Simulation summary

Ta$_{11}$ReGe$_{24}$ [C222, orthorhombic]
functional: DFT-r2SCAN
volume of the conventional unit cell: 1146 Å³
number of atoms in the cell: 72

thallium(I) chloride (TlCl) [P-6m2, hexagonal]
functional: DFT-r2SCAN
volume of the conventional unit cell (Z = 3): 198.9 Å³
volume per atom: 33.15 Å³

Ni$_{4}$In$_{5}$Ga$_{3}$ [P-43m, cubic]
functional: DFT-r2SCAN
conventional cell volume: 214.0 Å³
number of formula units Z: 1

Ag$_{4}$CuIn$_{3}$ [P3m1, trigonal]
functional: PET-OMat-S (machine-learned potential)
unit-cell volume (8 atoms): 157.8 Å³

Zr2SnO6 [P312]
functional: DFT-r2SCAN
cell volume V (9 atoms): 112.1 Å³
volume per atom: 12.46 Å³

CuS2 [Pnnm]
functional: DFT-PBE
unit cell volume (Z = 2): 100.3 Å³
volume per atom: 16.72 Å³

LiCoGe [Pnma]
functional: DFT-r2SCAN
unit cell volume (Z = 4): 164.5 Å³

RbLaV$_{2}$O$_{7}$ [Amm2, orthorhombic]
functional: DFT-r2SCAN
unit cell volume: 295.0 Å³
number of formula units Z: 2

AlZr [P-6m2, hexagonal]
functional: DFT-PBEsol
volume of the unit cell: 38.87 Å³
number of atoms in the cell: 2
volume per atom: 19.43 Å³

Zn$_{2}$MgAl$_{2}$ [I4/mmm, tetragonal]
functional: DFT (LDA)
cell volume (10 atoms): 170.5 Å³

Sn$_{3}$GeS$_{8}$ [P2/m, monoclinic]
functional: PBE+D3(BJ)
volume of the conventional unit cell: 261.1 Å³
number of formula units Z: 1
volume per atom: 21.76 Å³

K2Tl2ZnF6 [C2/m]
functional: DFT-r2SCAN
conventional cell volume: 422.2 Å³
number of formula units Z: 2